{"compound": "K2SiP2", "space_group": "Ibam", "method": "r2SCAN+rVV10", "magnetic moment per formula unit [μB]": 0.00}
{"compound": "V5P3", "space_group": "P6_3/mcm", "method": "DFT (r2SCAN)", "remark": "the magnetic order is undecided", "magnetic moment per formula unit [μB]": 0.09}
{"compound": "Sc2Co5AlB2", "space_group": "P4/mbm", "method": "DFT (r2SCAN)", "magnetic moment per formula unit [μB]": 0.15}
{"compound": "Ti6ON2", "space_group": "Pnnm", "method": "r2SCAN+rVV10", "magnetic moment per formula unit [μB]": 0.00}
{"compound": "ScAsO3", "space_group": "Pnma", "method": "hybrid DFT (HSE06)", "magnetic moment per formula unit [μB]": 0.00}
{"compound": "Ni2TeSe3", "space_group": "P2_1", "method": "DFT (r2SCAN)", "magnetic moment per formula unit [μB]": 0.05}
{"compound": "TiMoPt2", "space_group": "P2_1/m", "method": "DFT (r2SCAN)", "magnetic moment per formula unit [μB]": 0.00}
{"compound": "Mg3FeO6", "space_group": "R-3", "method": "r2SCAN+U", "magnetic moment per formula unit [μB]": 4.0}
{"compound": "Sc3Co4P4", "space_group": "Immm", "method": "DFT (r2SCAN)", "magnetic moment per formula unit [μB]": 0.00}
{"compound": "NaMo3Te3", "space_group": "P6_3/m", "method": "DFT (r2SCAN)", "magnetic moment per formula unit [μB]": 0.00}
{"compound": "Cu2FeSnSe4", "space_group": "I-42m", "method": "DFT (r2SCAN)", "magnetic moment per formula unit [μB]": 0.00}
{"compound": "IrAg27Al4", "space_group": "Pm-3m", "method": "DFT (r2SCAN)", "magnetic moment per formula unit [μB]": 0.00}
{"compound": "B19 TiAu", "method": "DFT (PBEsol)", "remark": "other calculations of this phase find no net moment", "magnetic moment per formula unit [μB]": 0.55}
{"compound": "TaVO4", "space_group": "P-421m", "method": "LAK", "remark": "other calculations of this phase find no net moment", "magnetic moment per formula unit [μB]": 2.00}
{"compound": "Ca3FeAlZr2SiO12", "space_group": "I-42d", "method": "r2SCAN+U", "magnetic moment per formula unit [μB]": 0.00}
{"compound": "PaP2", "space_group": "P4/nmm", "method": "DFT (r2SCAN)", "magnetic moment per formula unit [μB]": 0.00}